LaNi$_2$Al$_3$ (space group Cmcm) by r²SCAN → high-energy cut-off of the phonon spectrum 52 meV
HoTe$_3$ (space group Cmcm) by r²SCAN → high-energy cut-off of the phonon spectrum 20 meV
Mg$_3$Ni$_2$Al (space group Fd$\bar{3}$m) by r²SCAN → high-energy cut-off of the phonon spectrum 44 meV
Ta$_2$Si (space group I4/mcm) by PBEsol + SOC → high-energy cut-off of the phonon spectrum 56 meV
MoNiP (space group P$\bar{6}$2m) by r²SCAN → high-energy cut-off of the phonon spectrum 52 meV
WNiP (space group P$\bar{6}$2m) by r²SCAN → high-energy cut-off of the phonon spectrum 54 meV